When Cu₂AgZn₃ (P4/mmm, no. 123) is calculated with r²SCAN (remark: metallic, and in good metals electrons carry most of the heat), the electronic thermal conductivity LσT at 300 K (Wiedemann–Franz) is 150 W/m-K, the B/G ratio is 3.55, the longitudinal sound velocity is 4.38 km/s, the transverse sound velocity is 1.98 km/s, the average sound velocity is 2.24 km/s, the characteristic Debye temperature Θ is 280 K and the minimum phonon thermal conductivity is 0.82 W/m-K.
We ran r²SCAN on TiTaSi (P6̄2m, no. 189) (remark: metallic, and in good metals electrons carry most of the heat) and found that its electronic thermal conductivity LσT at 300 K (Wiedemann–Franz) is 7.8 W/m-K, its B/G ratio is 1.82, its longitudinal sound velocity is 6.02 km/s, its transverse sound velocity is 3.39 km/s, its average sound velocity is 3.77 km/s, its characteristic Debye temperature Θ is 448 K and its minimum phonon thermal conductivity is 1.1 W/m-K.
We ran r²SCAN on LaGa₂Al₂ (I4/mmm, no. 139) (remark: metallic, and in good metals electrons carry most of the heat) and found that its electronic thermal conductivity LσT at 300 K (Wiedemann–Franz) is 35 W/m-K, its B/G ratio is 2.11, its longitudinal sound velocity is 4.83 km/s, its transverse sound velocity is 2.60 km/s, its average sound velocity is 2.91 km/s, its characteristic Debye temperature Θ is 317 K and its minimum phonon thermal conductivity is 0.75 W/m-K.
We ran r²SCAN on PdPt₂Zn₃ (P4/mmm, no. 123) (remark: metallic, and in good metals electrons carry most of the heat) and found that its electronic thermal conductivity LσT at 300 K (Wiedemann–Franz) is 210 W/m-K, its B/G ratio is 2.66, its longitudinal sound velocity is 4.52 km/s, its transverse sound velocity is 2.26 km/s, its average sound velocity is 2.53 km/s, its characteristic Debye temperature Θ is 313 K and its minimum phonon thermal conductivity is 0.86 W/m-K.
When Zr₃CN₂ (Immm, no. 71) is calculated with r²SCAN (remark: metallic, and in good metals electrons carry most of the heat), the electronic thermal conductivity LσT at 300 K (Wiedemann–Franz) is 52 W/m-K, the B/G ratio is 1.45, the longitudinal sound velocity is 8.30 km/s, the transverse sound velocity is 4.98 km/s, the average sound velocity is 5.51 km/s, the characteristic Debye temperature Θ is 708 K and the minimum phonon thermal conductivity is 1.9 W/m-K.
When SrAu₃Ge (P4/nmm, no. 129) is calculated with r²SCAN (remark: metallic, and in good metals electrons carry most of the heat), the electronic thermal conductivity LσT at 300 K (Wiedemann–Franz) is 13 W/m-K, the B/G ratio is 3.45, the longitudinal sound velocity is 3.15 km/s, the transverse sound velocity is 1.44 km/s, the average sound velocity is 1.62 km/s, the characteristic Debye temperature Θ is 172 K and the minimum phonon thermal conductivity is 0.43 W/m-K.
When ordered Hf₀.₇₅Ti₀.₂₅N (R3̄m, no. 166) is calculated with r²SCAN (remark: metallic, and in good metals electrons carry most of the heat), the electronic thermal conductivity LσT at 300 K (Wiedemann–Franz) is 32 W/m-K, the B/G ratio is 1.59, the longitudinal sound velocity is 6.54 km/s, the transverse sound velocity is 3.83 km/s, the average sound velocity is 4.24 km/s, the characteristic Debye temperature Θ is 566 K and the minimum phonon thermal conductivity is 1.6 W/m-K.
We ran r²SCAN on Nb₅N₆ (P6₃/mcm, no. 193) (remark: metallic, and in good metals electrons carry most of the heat) and found that its electronic thermal conductivity LσT at 300 K (Wiedemann–Franz) is 4.7 W/m-K, its B/G ratio is 1.75, its longitudinal sound velocity is 8.25 km/s, its transverse sound velocity is 4.69 km/s, its average sound velocity is 5.22 km/s, its characteristic Debye temperature Θ is 696 K and its minimum phonon thermal conductivity is 2.0 W/m-K.
When Ag5In (R32) is calculated with r²SCAN (remark: metallic, and in good metals electrons carry most of the heat), the electronic thermal conductivity LσT at 300 K (Wiedemann–Franz) is 150 W/m-K, the B/G ratio is 3.64, the longitudinal sound velocity is 3.64 km/s, the transverse sound velocity is 1.63 km/s, the average sound velocity is 1.84 km/s, the characteristic Debye temperature Θ is 209 K and the minimum phonon thermal conductivity is 0.56 W/m-K.
We ran r²SCAN on Ru₃GaGe₂ (P4/mmm, no. 123) (remark: metallic, and in good metals electrons carry most of the heat) and found that its electronic thermal conductivity LσT at 300 K (Wiedemann–Franz) is 100 W/m-K, its B/G ratio is 2.90, its longitudinal sound velocity is 5.65 km/s, its transverse sound velocity is 2.74 km/s, its average sound velocity is 3.08 km/s, its characteristic Debye temperature Θ is 385 K and its minimum phonon thermal conductivity is 1.1 W/m-K.
When Sc₂InC (R3̄m, no. 166) is calculated with r²SCAN (remark: metallic, and in good metals electrons carry most of the heat), the electronic thermal conductivity LσT at 300 K (Wiedemann–Franz) is 36 W/m-K, the B/G ratio is 1.68, the longitudinal sound velocity is 5.74 km/s, the transverse sound velocity is 3.31 km/s, the average sound velocity is 3.68 km/s, the characteristic Debye temperature Θ is 414 K and the minimum phonon thermal conductivity is 0.98 W/m-K.
When Zr₆AuGa (Pm3̄, no. 200) is calculated with r²SCAN (remark: metallic, and in good metals electrons carry most of the heat), the electronic thermal conductivity LσT at 300 K (Wiedemann–Franz) is 13 W/m-K, the B/G ratio is 1.91, the longitudinal sound velocity is 4.85 km/s, the transverse sound velocity is 2.69 km/s, the average sound velocity is 3.00 km/s, the characteristic Debye temperature Θ is 325 K and the minimum phonon thermal conductivity is 0.75 W/m-K.